Calculated properties

Formula; Symmetry; Theory; Unit-cell volume (14 atoms) [Å³]
Ba2VS4; I4/mmm; MACE-MPA-0 (machine-learned potential); 348.5